Computed values

* C8H10Cl2N6Zn (C2/c): r2SCAN+rVV10 hole effective mass along the b axis 1.2 m0, c-axis hole effective mass 1.9 m0, hole effective mass perpendicular to the bc plane 18 m0
* Ba4GeI4 (No. 12): r2SCAN+rVV10 hole effective mass along the b axis 0.67 m0
* CsGdMnSe3 (No. 63): r2SCAN+rVV10 hole effective mass along the b axis 3.1 m0, hole eff. mass (a direction) 4.1 m0, c-axis hole effective mass 4.6 m0
* V5S8 (No. 12): DFT-r2SCAN hole eff. mass (20° from bc-plane normal) 0.69 m0, hole effective mass along the b axis 1.5 m0, effective hole mass along a direction tilted 20° from the c axis 2.4 m0
* La4O4BrCl3 (P4mm): DFT-r2SCAN in-plane (ab) hole effective mass 1.9 m0, c-axis hole effective mass 6.0 m0
* SrFePoO6 (No. 5): r2SCAN+U hole effective mass at 5° from the a axis 3.4 m0, hole effective mass along the b axis 13 m0, hole effective mass at 5 degrees from the direction perpendicular to the ab plane 20 m0
* Na3(CO3)F (No. 167): DFT-r2SCAN in-plane (ab) hole effective mass 6.5 m0, c-axis hole effective mass 7.5 m0
* VP3O9 (No. 9): r2SCAN+U hole eff. mass (5° from bc-plane normal) 4.8 m0, effective hole mass along a direction tilted 5° from the c axis 37 m0
* Li6Fe2O7 (No. 2): r2SCAN+U hole effective mass at 14° from the normal to the ac plane 1.1 m0, hole effective mass at 16° from the a axis 5.7 m0, hole effective mass at 8 degrees from the direction perpendicular to the ab plane 13 m0
* La2Zr2O5S2 (No. 139): DFT-r2SCAN in-plane (ab) hole effective mass 0.53 m0
* SrHfGeO5 (No. 15): DFT-r2SCAN c-axis hole effective mass 0.37 m0, hole effective mass along the b axis 26 m0, hole effective mass perpendicular to the bc plane 50 m0
* K2AgAlAs2 (No. 72): r2SCAN+rVV10 c-axis hole effective mass 0.26 m0, hole eff. mass (a direction) 0.46 m0, hole effective mass along the b axis 47 m0
* Mg4Se3S (No. 160): r2SCAN+rVV10 in-plane (ab) hole effective mass 1.3 m0, c-axis hole effective mass 36 m0
* Cs2VI5 (No. 42): r2SCAN+U+rVV10 hole effective mass along the b axis 0.73 m0, c-axis hole effective mass 1.9 m0
* Sr2Cu(BO3)2 (C2/m): DFT-r2SCAN hole effective mass along the b axis 3.6 m0, hole effective mass at 4 degrees from the direction perpendicular to the ab plane 16 m0
* Na2CeCdSe4 (No. 10): r2SCAN+rVV10 hole eff. mass (3° from bc-plane normal) 0.99 m0, hole effective mass along the b axis 1.2 m0, effective hole mass along a direction tilted 3° from the c axis 1.7 m0
* LuNpO4 (No. 166): DFT-r2SCAN in-plane (ab) hole effective mass 1.7 m0, c-axis hole effective mass 3.8 m0
* KTcBr5 (No. 2): r2SCAN+rVV10 hole mass along an axis tilted 13° from [110] 1.7 m0, hole mass along an axis tilted 15° from [1−10] 2.5 m0
* NaSbSeS (No. 160): DFT-r2SCAN in-plane (ab) hole effective mass 0.70 m0, c-axis hole effective mass 2.1 m0
* Co2O(PO4) (C2/c): r2SCAN+U effective hole mass along a direction tilted 14° from the c axis 1.3 m0, hole effective mass along the b axis 2.8 m0, hole eff. mass (14° from bc-plane normal) 5.1 m0
* Na2In2Se3S (C2): r2SCAN+rVV10 hole eff. mass (11° from bc-plane normal) 0.44 m0, effective hole mass along a direction tilted 11° from the c axis 1.3 m0, hole effective mass along the b axis 1.3 m0
* Mn(SCN)2·4H2O (P21/c): r2SCAN+rVV10 hole mass along an axis tilted 18° from [101] 38 m0
* NaCu2F6 (C2/m): DFT-r2SCAN hole mass along an axis tilted 17° from [10−1] 10 m0, hole effective mass along the b axis 13 m0
* Ag2PdAuCl6 (No. 1): r2SCAN+rVV10 hole mass along an axis tilted 2° from [01−1] 3.2 m0, hole eff. mass (18° from bc-plane normal) 13 m0, hole mass along an axis tilted 4° from [111] 38 m0